Simulation summary

We ran r2SCAN meta-GGA on Ca2N2F (space group C2/c, #15) and found that its 1D u_rms(Ca) at 0 K is 0.048 angstrom, its 1D u_rms(N) at 0 K is 0.059 angstrom and its 1D u_rms(F) at 0 K is 0.067 angstrom. We ran r²SCAN+rVV10 on a-(SiO2)0.8(La2O3)0.143(ZrO2)0.057 (remark: a learned potential made the glass) and found that its ρ is 3.62 g/cm^3. We ran r²SCAN+U on CuPdO3 (space group Cmmm, #65) and found that its maximum spin moment within an atomic sphere is 0.70 μB. When V6AlSn (space group Pm-3) is calculated with r2SCAN meta-GGA, the B_0 is 121 GPa. We ran r2SCAN meta-GGA on Zr3O3N2 (space group Cm, #8) (evaluated at temperature T = 300 K) and found that its Λ_median of heat-carrying phonons is 76 nm, its v_median of heat-carrying phonons is 3.5 km/s and its median lifetime of heat-carrying phonons is 18 ps. We ran r2SCAN meta-GGA on La3NiPt2In3 (space group P-62m, #189) and found that its elastic constant C11 is 118 GPa, its elastic constant C12 is 56.4 GPa, its elastic constant C13 is 79.2 GPa, its elastic constant C33 is 116 GPa and its elastic constant C44 is 45.0 GPa. We ran r²SCAN with HSE06 band edges on a N dopant on an O site in Ca4Nb2O9 (space group P21/c, #14) (lattice site 4e (0.48, 0.21, 0.22), growth environment where the defect forms most readily) (remark: further charges may be stable) and found that its defect formation energy at the valence band maximum (q = +3) is -3.46 eV, its defect formation energy at the valence band maximum (q = +2) is -2.04 eV, its defect formation energy at the valence band maximum (q = +1) is 0.10 eV, its defect formation energy at the valence band maximum (q = 0) is 2.36 eV and its defect formation energy at the valence band maximum (q = -1) is 4.43 eV. We ran r2SCAN meta-GGA on LaFe2Co2B (space group Cmm2) and found that its DOS at E_F is 0.46 per eV per atom. We ran PET-OMat-S (machine-learned potential) on a neutral In vacancy (next to 3 As and 1 P) in In5Ga3P3As5 (space group Pmm2, #25) (32-atom supercell, elemental reference states) and found that its energy of formation is 3.06 eV. When La2Si2I (space group Imma, #74) is calculated with r²SCAN+rVV10, the N_5d(E_F) of La in states/(eV·La atom) is 0.37, the N_4f(E_F) of La in states/(eV·La atom) is 0.087, the N_3p(E_F) of Si in states/(eV·Si atom) is 0.13 and the N_5p(E_F) of I in states/(eV·I atom) is 0.024. When Li3Nd3Sb4 (space group I-43d, #220) is calculated with HSE06 hybrid DFT (remark: 4f levels left out), the calculated direct gap E_g^dir is 0.58 eV. We ran r2SCAN meta-GGA on the Ni3RhZn4 (111) surface (space group Pmmm, #47) (spin-restricted) and found that its surface energy is 1.94 J/m^2.